Simulation summary

Zr3Co2Al5 (#127)
functional: r2SCAN
Zr 4d orbital occupancy per atom: 3.2
DOS-weighted average of E − EF over occupied Zr 4d states: -2.12 eV
Co 3d orbital occupancy per atom: 8.0
DOS-weighted average of E − EF over occupied Co 3d states: -1.82 eV
Al 3p orbital occupancy per atom: 2.3
DOS-weighted average of E − EF over occupied Al 3p states: -3.29 eV

MnCu4Hg5 (P4/mmm)
functional: r2SCAN
volume per atom: 16.7 Å3/atom

Y6IrO12 (#148), +3% strain applied along the [0001] axis
functional: r2SCAN
remark: doubtful
directional harmonic mean hole mass ⟨1/mh*⟩⁻¹: 3.692 mₑ

La5P4F (#79)
functional: r²SCAN+rVV10
density of states at the Fermi level: 0.33 per eV per atom

Al7P6Sb (#8)
functional: PBEsol
calculated smallest direct gap: 0.477 eV

Ca2PbCuF8 (#2)
functional: r²SCAN+U
energy above hull (E_hull): 64 meV per atom
mass per unit volume: 4.93 g cm⁻³
ΔEf with SOC: -3.157 eV atom⁻¹

InCr5Se8 (#8)
functional: r2SCAN
mass per unit volume: 5.48 g cm⁻³

Sr2Pd3CuGe4 (#115)
functional: r2SCAN
C11: 145 GPa
C12: 43.0 GPa
C13: 65.1 GPa
C33: 115 GPa
C44: 40.2 GPa
C66: 26.5 GPa